Computed values

With DFT-r2SCAN, we obtain for Ba2AgAuO4 (C2/m) (+2.25% shear strain between [100] and [001]) an E_strain of 0.981 meV/atom and a τ of 0.778 GPa.

Calculations on monoclinic Ga3N4Sc (Cm) with DFT-r2SCAN yield a formation enthalpy of -0.90 eV/atom.